Computed values

Ga3Ir4Co in I4/mmm, No. 139
functional: r2SCAN meta-GGA
states at the Fermi level: 0.18 per eV per atom